compound  method  longitudinal sound speed in the polycrystalline material [km s⁻¹]  transverse sound velocity v_t of the polycrystalline aggregate [km s⁻¹]  θ_D from elastic constants [K]  experiment
Heusler HfNi₂Al  PET-OMAD-S (machine-learned potential)  4.759  2.200  308.6  Debye temperature = 287 K (Heusler)